Computed values

HSE06 predicts that Sr₂CdO₃ (C2/m, No. 12) has an energy relative to the ordered Immm structure of 6.041 meV per atom.